Computed values

1. MnFe2Rh (space group I4/mmm): MACE-MPA-0 (machine-learned potential) unit cell volume 100.5 Å³, number of formula units Z 2
2. SrNi2Zn2 (space group I4/mmm): r²SCAN unit cell volume (Z = 2) 173.6 Å³
3. Fe4Pt3Pd2 (space group C2/m): SevenNet-0 (machine-learned potential) volume of the conventional unit cell 251.4 Å³, number of formula units Z 2
4. marcasite-type NiSe2 (space group Pnnm): r2SCAN+rVV10 unit cell volume 105.8 Å³, number of formula units Z 2, volume per atom 17.63 Å³
5. BaNb3O6 (space group R3m): r²SCAN volume of the conventional unit cell (hexagonal axes, 30 atoms) 372.6 Å³, volume per atom 12.42 Å³
6. PbSi5 (space group P3m1): SevenNet-0 (machine-learned potential) (remark: doubtful: it relaxed to a cell whose proportions differ from the given one's by over 8%) volume of the unit cell (Z = 1) 141.4 Å³
7. Li2CdFeCl6 (space group P1): r2SCAN+U conventional cell volume (Z = 1) 207.0 Å³
8. HfZr4N5 (space group Immm): GGA-PBEsol unit cell volume 234.2 Å³, number of formula units Z 2
9. Sc2Mn2SiGe (space group Pmn2_1): GGA-PBEsol (remark: not the ground state) unit cell volume (12 atoms) 182.8 Å³
10. BaSrSn3O8 (space group Cm): N12 cell volume V 400.8 Å³, number of atoms in the cell 26
11. LaCo3Cu2 (space group P6/mmm): r²SCAN volume of the unit cell (6 atoms) 89.58 Å³, volume per atom 14.93 Å³
12. BeZnSnGeP4 (space group C2): HSE unit cell volume 319.1 Å³, number of formula units Z 2